SiO2 [C2] | WC | unit cell volume 404.7 Å³ | number of formula units Z 8 | volume per atom 16.86 Å³
CsRbH2Se2 [P1] | TM | unit cell volume 180.3 Å³ | number of formula units Z 1 | volume per atom 30.04 Å³
YSc4GaN6 [Cmmm] | r2SCAN meta-GGA | unit cell volume (24 atoms) 281.5 Å³
NiAs-type TiSe [P63/mmc] | PET-OMat-S (machine-learned potential) | unit cell volume 68.93 Å³ | number of formula units Z 2 | volume per atom 17.23 Å³
Ga2In3As5 [R3m] | r2SCAN meta-GGA | unit cell volume (hexagonal axes) 786.1 Å³ | number of formula units Z 3
Nb2HgC [P-3m1] | r2SCAN meta-GGA | unit cell volume (8 atoms) 126.7 Å³ | volume per atom 15.84 Å³
Cd3Hg2SeTe4 [I-4m2] | Stillinger-Weber (force field) | unit cell volume 654.1 Å³ | number of formula units Z 2 | volume per atom 32.71 Å³
LaRu2Si2 [I4/mmm] | DFT (PBEsol) | unit cell volume 174.1 Å³ | number of atoms in the cell 10
fluorite TiO2 [Fm-3m] | SevenNet-0 (machine-learned potential) | unit cell volume 112.2 Å³ | number of formula units Z 4 | volume per atom 9.350 Å³
Ag7AuGe2Sb [Cm] | r2SCAN meta-GGA | unit cell volume 401.3 Å³ | number of formula units Z 2 | volume per atom 18.24 Å³
LiGe6(BF4)N6F6 [P-3] | vdW-DF-cx | unit cell volume (Z = 2) 667.7 Å³
Rb4CdW2O6F6 [R-3m] | r²SCAN+rVV10 | unit cell volume (hexagonal axes, 57 atoms) 962.2 Å³
Ti2WIn [P4/mmm] | r2SCAN meta-GGA | unit cell volume 69.79 Å³ | number of formula units Z 1 | volume per atom 17.45 Å³
NiHf2O6 [P2/c] | r²SCAN+U | unit cell volume (Z = 4) 373.3 Å³
SrAlTaO5 [C2/c] | HSE06 hybrid DFT | unit cell volume 425.6 Å³ | number of atoms in the cell 32
Sc2GaSi [P21/m] | r2SCAN meta-GGA | unit cell volume 152.2 Å³ | number of atoms in the cell 8